Simulation summary

- ZrCd3 (space group Pm-3m): DFT-r2SCAN density of states at the Fermi level 0.73 per eV per atom
- orthorhombic CoNiB₂ (space group Amm2): DFT-r2SCAN density of states at the Fermi level 0.28 per eV per atom
- tetragonal TiNbNi₂ (space group P4/mmm): DFT-r2SCAN density of states at the Fermi level 0.81 per eV per atom
- rhombohedral Nb₃Mo₄ (space group R3̄): DFT-r2SCAN density of states at the Fermi level 0.54 per eV per atom
- orthorhombic SrAu₃Sn₃ (space group Pmmn): DFT-r2SCAN density of states at the Fermi level 0.32 per eV per atom
- cubic Mn₄GaSe₈ (space group F4̄3m): DFT-r2SCAN density of states at the Fermi level 0.24 per eV per atom
- Cr2ZrTaO8 (space group Cmmm): r2SCAN+U density of states at the Fermi level 0.26 per eV per atom
- Zr2Co3Ge2 (space group R3m): DFT-r2SCAN density of states at the Fermi level 0.59 per eV per atom
- Ba2PdPtCu6 (space group R-3m): DFT-r2SCAN density of states at the Fermi level 0.085 per eV per atom
- rhombohedral Fe₃Sb(PO₄)₆ (space group R3): r2SCAN+U density of states at the Fermi level 0.22 per eV per atom
- rhombohedral Ca₃Mg₇Al₂ (space group R3̄m): DFT-r2SCAN density of states at the Fermi level 0.50 per eV per atom
- tetragonal Ta₂MoPt (space group P4/mmm): DFT-r2SCAN density of states at the Fermi level 0.77 per eV per atom
- cubic Cu₃MgCr₄O₁₂ (space group Im3̄): r2SCAN+U density of states at the Fermi level 0.51 per eV per atom
- hexagonal Mg₂Zr₃Au₃ (space group P6₃/mcm): DFT-r2SCAN density of states at the Fermi level 0.50 per eV per atom
- orthorhombic Ca₂ZnSn (space group Amm2): DFT-r2SCAN density of states at the Fermi level 0.49 per eV per atom
- tetragonal CaZr₂Pt₂ (space group I4/mmm): DFT-r2SCAN density of states at the Fermi level 0.45 per eV per atom
- monoclinic SnVTe₄ (space group C2/m): r2SCAN+rVV10 density of states at the Fermi level 0.46 per eV per atom
- Sc2AuAs (space group Cmcm): DFT-r2SCAN density of states at the Fermi level 0.43 per eV per atom
- rhombohedral AcPtH₂ (space group R3̄m): DFT-r2SCAN density of states at the Fermi level 0.33 per eV per atom
- BaScGa (space group P4/nmm): DFT-r2SCAN density of states at the Fermi level 0.16 per eV per atom
- tetragonal MnPdPt₄As (space group P4/mmm): DFT-r2SCAN density of states at the Fermi level 0.32 per eV per atom
- tetragonal Ti₃Ge₂ (space group P4/mbm): DFT-r2SCAN density of states at the Fermi level 0.66 per eV per atom
- tetragonal Mg₃Ga (space group I4/mmm): DFT-r2SCAN density of states at the Fermi level 0.37 per eV per atom
- orthorhombic Ti₂Ge₃ (space group Cmce): DFT-r2SCAN density of states at the Fermi level 0.43 per eV per atom
- rhombohedral BaPtZn₂ (space group R3̄m): DFT-r2SCAN density of states at the Fermi level 0.46 per eV per atom
- Y6PdAs2Se3 (space group C2/m): DFT-r2SCAN density of states at the Fermi level 0.49 per eV per atom
- monoclinic Y₃CoSn₃ (space group C2/m): DFT-r2SCAN density of states at the Fermi level 0.56 per eV per atom
- tetragonal Zr₅CoZn₄ (space group P4/mmm): DFT-r2SCAN density of states at the Fermi level 0.48 per eV per atom
- trigonal Mg₂Rh₃Sn (space group P3̄m1): DFT-r2SCAN density of states at the Fermi level 0.23 per eV per atom
- monoclinic ScHfFe₂Al₄ (space group Pm): DFT-r2SCAN density of states at the Fermi level 0.51 per eV per atom
- ScRh3Sb2 (space group C2/m): DFT-r2SCAN density of states at the Fermi level 0.46 per eV per atom
- rhombohedral CaSc₃Pd₄ (space group R3̄m): DFT-r2SCAN density of states at the Fermi level 0.54 per eV per atom